First-principles data

When TaNiSi (space group Pnma) is calculated with r2SCAN, quasi-harmonic to first order, at constant pressure, with the electrons' part, if any, the Cp(300 K) from r2SCAN is 67.8 J/(mol K).
We ran r2SCAN+rVV10, quasi-harmonic to first order, at constant pressure, with the electrons' part, if any on the hafnium phosphide HfP2 (space group Pnma, No. 62) and found that its Cp(300 K) from r2SCAN is 67.5 J/(mol K).